## boron nitride (R3m, rhombohedral)
r2SCAN+rVV10 results
layer thickness between outermost nuclei: 0 Å
layer strain when freed: 0.0 %
layer spacing in the crystal: 3.25 Å
shortest contact between layers: 3.25 Å

## CuP10 (P-1, triclinic)
r2SCAN+rVV10 results
layer thickness between outermost nuclei: 7.68 Å
layer spacing in the crystal: 9.58 Å
shortest contact between layers: 3.16 Å

## C14H11KO4 (C2/c)
r2SCAN+rVV10 results
layer thickness between outermost nuclei: 14.04 Å
layer spacing in the crystal: 14.53 Å
shortest contact between layers: 2.32 Å

## CuC4NH3I (P-1, triclinic)
r2SCAN+rVV10 results
layer thickness between outermost nuclei: 5.52 Å
layer spacing in the crystal: 6.71 Å
shortest contact between layers: 2.81 Å

## SnSbSe4 (P2/m, monoclinic)
r2SCAN+rVV10 results
layer thickness between outermost nuclei: 3.24 Å
layer spacing in the crystal: 6.25 Å
shortest contact between layers: 3.67 Å

## NiSnSe4 (C2/m, monoclinic)
r2SCAN+rVV10 results
layer thickness between outermost nuclei: 2.99 Å
layer spacing in the crystal: 5.60 Å
shortest contact between layers: 3.48 Å

## BiSb7Te12 (C2/m, monoclinic)
r2SCAN+rVV10 results
layer thickness between outermost nuclei: 7.46 Å
layer strain when freed: -0.5 %
layer spacing in the crystal: 10.35 Å
shortest contact between layers: 3.82 Å

## AcI2F (R3m)
r2SCAN+rVV10 results
layer thickness between outermost nuclei: 4.54 Å
layer strain when freed: 0.0 %
layer spacing in the crystal: 7.93 Å
shortest contact between layers: 4.25 Å

## CaCoP (P4/nmm)
r2SCAN+rVV10 results
layer thickness between outermost nuclei: 4.93 Å
layer strain when freed: -2.6 %
layer spacing in the crystal: 7.96 Å
shortest contact between layers: 4.11 Å

## Ni2VS3 (P21/m, monoclinic)
r2SCAN+rVV10 results
layer thickness between outermost nuclei: 3.01 Å
layer spacing in the crystal: 5.67 Å
shortest contact between layers: 3.44 Å

## CdSe6Br2 (C2/m, monoclinic)
r2SCAN+rVV10 results
layer thickness between outermost nuclei: 3.80 Å
layer spacing in the crystal: 6.65 Å
shortest contact between layers: 3.55 Å